Simulation summary

formula	symmetry	functional	remark	total spin moment [μB per formula unit]
CrMn2Br6	C2/m, monoclinic	rev-vdW-DF2	another spin order may be lower	13.99